DFT results

GaAlSb₂ [I4̄2d]; r2SCAN and r2SCAN+rVV10 (remark: signs depend on the cell's orientation); ions' part of the Pockels coefficient (r63): 0.67 pm/V; ions' part of the Pockels coefficient (r41): 0.73 pm/V
ScGeTaO₆ [P4₂nm]; r2SCAN meta-GGA (remark: signs depend on the cell's orientation); ions' part of the Pockels coefficient (r33): 3.99 pm/V; ions' part of the Pockels coefficient (r13): 0.45 pm/V; ions' part of the Pockels coefficient (r51): 0.15 pm/V
MgGaAlSe₄ [I4̄]; r2SCAN and r2SCAN+rVV10 (remark: signs depend on the cell's orientation); ions' part of the Pockels coefficient (r41): -0.37 pm/V; ions' part of the Pockels coefficient (r63): 0.21 pm/V; ions' part of the Pockels coefficient (r13): 0.14 pm/V; ions' part of the Pockels coefficient (r51): -0.08 pm/V
Y3TaO7 [C2221]; r2SCAN meta-GGA (remark: signs depend on the cell's orientation); ions' part of the Pockels coefficient (r41): 0.68 pm/V; ions' part of the Pockels coefficient (r63): -0.62 pm/V; ions' part of the Pockels coefficient (r52): -0.05 pm/V
LaMg₂VN₄ [Pmn2₁]; r2SCAN meta-GGA (remark: signs depend on the cell's orientation); ions' part of the Pockels coefficient (r33): 3.39 pm/V; ions' part of the Pockels coefficient (r51): -0.65 pm/V; ions' part of the Pockels coefficient (r13): 0.02 pm/V; ions' part of the Pockels coefficient (r42): -0.18 pm/V; ions' part of the Pockels coefficient (r23): -0.04 pm/V
WMoSeS₃ [P6̄m2]; r2SCAN and r2SCAN+rVV10 (remark: signs depend on the cell's orientation); ions' part of the Pockels coefficient (r22): -0.03 pm/V
SrBr₂·6H₂O [P321]; r2SCAN and r2SCAN+rVV10 (remark: signs depend on the cell's orientation); ions' part of the Pockels coefficient (r11): -0.58 pm/V; ions' part of the Pockels coefficient (r41): -0.64 pm/V
SrPtTeO6 [P312]; r2SCAN meta-GGA (remark: signs depend on the cell's orientation); ions' part of the Pockels coefficient (r22): 0.00 pm/V; ions' part of the Pockels coefficient (r41): -0.07 pm/V